formula, space group, case, method, result
AgCu2I4, P-42m, "(001) biaxial strain, ε = +2.4%", GFN1-xTB (tight binding), lowest optical phonon at the zone centre (negative if imaginary) 44.25 cm⁻¹
SBr4, Ama2, -, r2SCAN+rVV10, electron mass within layers 2.1 m_e; electron density of states mass 1.7 m_e; effective density of conduction states at 300 K 5.5e+19 per cm³; distance to the next conduction band 0.10 eV; hole mass 1.5 m_e; hole mass within layers 1.0 m_e
LaIr3O6, C2/m, -, r²SCAN, density 9.84 g/cm³; cohesive energy 5.63 eV/atom
SrGaNbO5, C2/c, electrons, HSE06 + SOC, Seebeck coefficient at 600 K (doping 1e+18 per cm³) -659 μV/K; Seebeck coefficient at 600 K (doping 1e+19 per cm³) -462 μV/K; Seebeck coefficient at 600 K (doping 1e+20 per cm³) -277 μV/K; Seebeck coefficient at 600 K (doping 1e+21 per cm³) -142 μV/K
Sr2LaGaO5, Fmmm, point defect Vac_La, r2SCAN with HSE06 band edges, unpaired electrons (charge +1) 0.00; unpaired electrons (charge 0) 1; unpaired electrons (charge -1) 0.00; unpaired electrons (charge -3) 0.00
zinc-blende GaAs, F-43m, In on Ga's site next to Si on As's site, HSE06, binding energy (positive if they attract) (In_Ga(0) + Si_As(-1) → In_Ga–Si_As(-1)) -0.08 eV
C15H11CrNO3, P-1, -, HSE06, calculated band gap 3.82 eV
Zr3Ni3Zn, Cmcm, -, r²SCAN, field gradient Vzz (Zn) 7.93 ×10²¹ V/m²; field gradient's asymmetry (Zn) 0.45; quadrupole coupling size (Zn) 23.4 MHz; highest NQR line (Zn) 6.77 MHz
YPdF6, P-1, -, HSE06, calculated least direct gap 2.85 eV
LaScGa2Al2, P-3m1, "(10-10) facet, a half layer of LaSc termination above GaAl", r²SCAN, surface energy 1.32 J/m2
InN(10-10)/NiCl2(0001), -, -, r2SCAN+rVV10 with HSE06 band edges, valence offset (film less substrate) 2.26 eV; conduction offset (film less substrate) -1.29 eV
Ba3BiN, Pm-3m, -, HSE06, calculated band gap 0.51 eV